Formula & Symmetry & Theory & Shear modulus [GPa] & Young's modulus [GPa] & Poisson ratio & Density [g/cm³] & Hydrostatic bulk modulus [GPa] & Universal anisotropy index \\
\hline
Pt$_7$SnGe$_2$ & I4/mmm & r²SCAN & 58.2 & 160 & 0.37 & 16.5 & 208 & 0.48 \\
Ba$_2$ScAlTe$_5$ & Cmc2$_1$ & r2SCAN+rVV10 & 17.4 & 44.6 & 0.28 & 5.29 & 32.8 & 1.1 \\